r²SCAN+rVV10 gives TaNb3Se8 (Pm) an electron mass within layers of 2.1 m_e, an electron density of states mass of 5.5 m_e, an effective density of conduction states at 300 K of 3.3e+20 per cm³, a distance to the next conduction band of its spin of 0.03 eV, a hole mass of 2.7 m_e and a hole mass within layers of 1.9 m_e.

r²SCAN+rVV10 gives C6H6KLiO7 (P-1) an electron mass within layers of 3.1 m_e, an electron density of states mass of 4.9 m_e, an effective density of conduction states at 300 K of 2.7e+20 per cm³, a distance to the next conduction band of 0.00 eV, a hole mass of 15 m_e and a hole mass within layers of 30 m_e.

r²SCAN+rVV10 gives C₁₄H₈N₂O₆U (P-1) an electron mass within layers of 15 m_e, an electron density of states mass of 11 m_e, an effective density of conduction states at 300 K of 9.6e+20 per cm³, a distance to the next conduction band of 0.02 eV, a hole mass of 13 m_e and a hole mass within layers of 14 m_e.

r²SCAN+rVV10 gives CrGeS₃ (P2₁/m) an electron mass within layers of 2.2 m_e, an electron density of states mass of 4.2 m_e, an effective density of conduction states at 300 K of 2.2e+20 per cm³, a distance to the next conduction band of its spin of 0.00 eV, a hole mass of 1.5 m_e and a hole mass within layers of 1.3 m_e.

r²SCAN+rVV10 predicts that RaH₄P₂O₄ (Ccce) has an electron mass within layers of 0.69 m_e, an electron density of states mass of 0.64 m_e, an effective density of conduction states at 300 K of 1.3e+19 per cm³, a distance to the next conduction band of 1.06 eV, a hole mass of 1.6 m_e and a hole mass within layers of 1.6 m_e.

r²SCAN+rVV10 gives SmPSe₄ (P-1) an electron mass within layers of 0.65 m_e, an electron density of states mass of 1.4 m_e, an effective density of conduction states at 300 K of 4.1e+19 per cm³, a distance to the next conduction band of 0.43 eV, a hole mass of 1.7 m_e and a hole mass within layers of 1.7 m_e.

r²SCAN+rVV10 predicts that CdSbAt (P2₁/m) has an electron mass within layers of 0.16 m_e, an electron density of states mass of 0.18 m_e, an effective density of conduction states at 300 K of 1.9e+18 per cm³, a distance to the next conduction band of 0.84 eV, a hole mass of 0.63 m_e and a hole mass within layers of 0.44 m_e.

r²SCAN+rVV10 predicts that C₁₀H₁₄N₃NaO₅S (P-1) has an electron mass within layers of 11 m_e, an electron density of states mass of 6.6 m_e, an effective density of conduction states at 300 K of 4.3e+20 per cm³, a distance to the next conduction band of 0.07 eV, a hole mass of 19 m_e and a hole mass within layers of 14 m_e.

r²SCAN+rVV10 predicts that CuNi(CN)4 (Cmcm) has an electron mass within layers of 6.7 m_e, an electron density of states mass of 14 m_e, an effective density of conduction states at 300 K of 1.3e+21 per cm³, a distance to the next conduction band of its spin of 0.00 eV, a hole mass of 6.0 m_e and a hole density of states mass of 15 m_e.

r²SCAN+rVV10 predicts that InAuTe₂ (P-1) has an electron mass within layers of 0.20 m_e, an electron density of states mass of 0.26 m_e, an effective density of conduction states at 300 K of 3.3e+18 per cm³, a distance to the next conduction band of 0.78 eV, a hole mass of 0.67 m_e and a hole mass within layers of 0.59 m_e.

r²SCAN+rVV10 predicts that Sn₂InNaF₈ (P2/m) has an electron mass within layers of 0.75 m_e, an electron density of states mass of 0.64 m_e, an effective density of conduction states at 300 K of 1.3e+19 per cm³, a distance to the next conduction band of 0.86 eV, a hole mass of 5.5 m_e and a hole mass within layers of 4.2 m_e.

r²SCAN+rVV10 predicts that NbO₂Cl (Pnma) has an electron mass within layers of 0.61 m_e, an electron density of states mass of 1.5 m_e, an effective density of conduction states at 300 K of 4.8e+19 per cm³, a distance to the next conduction band of 0.00 eV, a hole mass of 3.0 m_e and a hole mass within layers of 3.3 m_e.

r²SCAN+rVV10 predicts that ScAgCl₄ (C2/m) has an electron mass within layers of 1.3 m_e, an electron density of states mass of 6.4 m_e, an effective density of conduction states at 300 K of 4.1e+20 per cm³, a distance to the next conduction band of 0.70 eV, a hole mass of 1.9 m_e and a hole mass within layers of 1.5 m_e.

r²SCAN+U+rVV10 predicts that FeCr₂O₁₀N (C2/m) has an electron mass within layers of 17 m_e, an electron density of states mass of 16 m_e, an effective density of conduction states at 300 K of 1.6e+21 per cm³, a distance to the next conduction band of its spin of 0.00 eV, a hole mass of 3.9 m_e and a hole mass within layers of 2.7 m_e.

r²SCAN+rVV10 gives Cu₅SbCl₁₂ (C2/m) an electron mass within layers of 29 m_e, an electron density of states mass of 13 m_e, an effective density of conduction states at 300 K of 1.1e+21 per cm³, a distance to the next conduction band of its spin of 0.00 eV, a hole density of states mass of 14 m_e and an effective density of valence states at 300 K of 1.3e+21 per cm³.

r²SCAN+rVV10 predicts that C₁₂H₁₂BIN₈Pb (P-1) has an electron mass within layers of 4.5 m_e, an electron density of states mass of 4.9 m_e, an effective density of conduction states at 300 K of 2.7e+20 per cm³, a distance to the next conduction band of 0.08 eV, a hole mass of 4.3 m_e and a hole mass within layers of 8.5 m_e.

r²SCAN+U+rVV10 gives NiCu₃Cl₈ (C2/m) an electron mass within layers of 2.2 m_e, an electron density of states mass of 8.6 m_e, an effective density of conduction states at 300 K of 6.3e+20 per cm³, a distance to the next conduction band of its spin of 0.00 eV, a hole mass of 1.9 m_e and a hole mass within layers of 1.3 m_e.